Calculations on Ag2HgSn [F-43m] with revTPSS yield a volume of the conventional unit cell of 322.2 Å³, a number of formula units Z of 4 and a volume per atom of 20.14 Å³. With rVV10, we obtain for Sn2ZnO3 [Pmn21] a unit cell volume (12 atoms) of 232.9 Å³.